Computed values

ordered CoSi<sub>0.75</sub>Ge<sub>0.25</sub> (Im-3m)
functional: PET-OMat-S (machine-learned potential)
unit cell volume (16 atoms): 179.7 Å³

TiPtNiAl<sub>3</sub> (Amm2)
functional: SevenNet-l3i5 (machine-learned potential)
remark: doubtful: it relaxed to a cell whose proportions differ from the given one's by over 8%
unit cell volume: 170.5 Å³
number of formula units Z: 2
volume per atom: 14.21 Å³

Nb<sub>3</sub>CrAl<sub>2</sub>B<sub>2</sub> (P3m1)
functional: r2SCAN meta-GGA
unit cell volume: 114.7 Å³
number of formula units Z: 1

PbC<sub>10</sub>N<sub>2</sub>H<sub>8</sub>Br<sub>2</sub> (C2/m)
functional: r²SCAN+rVV10
unit cell volume: 614.1 Å³
number of atoms in the cell: 46
volume per atom: 13.35 Å³

Sr7In3N2 (Cmmm)
functional: r2SCAN meta-GGA
unit cell volume (Z = 2): 719.0 Å³

Ni<sub>8</sub>AgSn<sub>3</sub> (P-6m2)
functional: PET-OMat-S (machine-learned potential)
unit cell volume (12 atoms): 165.4 Å³

NiCuSn4 (P4/mmm)
functional: GGA-PBEsol
unit cell volume (6 atoms): 124.6 Å³

HfTaNb<sub>4</sub>N<sub>6</sub> (P3m1)
functional: PET-OMat-S (machine-learned potential)
unit cell volume: 133.8 Å³
number of atoms in the cell: 12
volume per atom: 11.15 Å³

Li<sub>2</sub>RaGeTe<sub>3</sub>Se (Cm)
functional: HSE06 hybrid DFT
unit cell volume: 506.1 Å³
number of formula units Z: 2

HfV<sub>2</sub>N (P4/nmm)
functional: r2SCAN meta-GGA
unit cell volume: 103.9 Å³
number of formula units Z: 2

rhombohedral AgBiSe<sub>2</sub> (R-3m)
functional: r²SCAN+D4
unit cell volume (hexagonal axes): 293.8 Å³
number of atoms in the cell: 12

Fe<sub>2</sub>Co<sub>2</sub>Al<sub>7</sub> (C2/m)
functional: r2SCAN meta-GGA
unit cell volume: 291.2 Å³
number of atoms in the cell: 22

Ta6PdPt (Pm-3)
functional: EAM (force field)
unit cell volume (Z = 1): 145.9 Å³
volume per atom: 18.24 Å³

ordered ZnSiAs<sub>1.5</sub>P<sub>0.5</sub> (C2)
functional: r2SCAN meta-GGA
unit cell volume (16 atoms): 332.5 Å³

MgPb<sub>2</sub>Sn<sub>2</sub>Se<sub>5</sub> (Imm2)
functional: HSE06 hybrid DFT
unit cell volume: 538.7 Å³
number of formula units Z: 2

Y<sub>4</sub>Hf<sub>3</sub>ZrPb<sub>4</sub> (C2/m)
functional: GGA-PBEsol
unit cell volume: 612.4 Å³
number of formula units Z: 2
volume per atom: 25.52 Å³

Sr<sub>6</sub>Pb<sub>12</sub>(OH)<sub>4</sub>S<sub>15</sub>Br<sub>2</sub> (Cm)
functional: vdW-DF3-opt2
unit cell volume: 2079 Å³
number of formula units Z: 2

ordered PdSi<sub>0.25</sub>Ge<sub>0.75</sub> (Pm)
functional: GGA-PBEsol
unit cell volume (8 atoms): 124.1 Å³
volume per atom: 15.51 Å³

Cu<sub>2</sub>Mg<sub>2</sub>O<sub>3</sub> (Pm)
functional: r2SCAN meta-GGA
unit cell volume (154 atoms): 1535 Å³
volume per atom: 9.970 Å³

NbO<sub>2</sub> (I4<sub>1</sub>/a)
functional: PET-OMat-S (machine-learned potential)
unit cell volume (Z = 16): 589.0 Å³

W<sub>4</sub>Mo<sub>2</sub>Ir<sub>3</sub>Ag<sub>3</sub> (Pm)
functional: PET-OMAD-S (machine-learned potential)
unit cell volume (12 atoms): 181.7 Å³
volume per atom: 15.14 Å³

LiYAuGa (F-43m)
functional: WC
unit cell volume (16 atoms): 303.9 Å³

SrCaCu (P-62m)
functional: r2SCAN meta-GGA
unit cell volume (9 atoms): 283.8 Å³

LiMn<sub>2</sub>O<sub>3</sub> (C2/m)
functional: r²SCAN+U
unit cell volume (12 atoms): 115.6 Å³
volume per atom: 9.630 Å³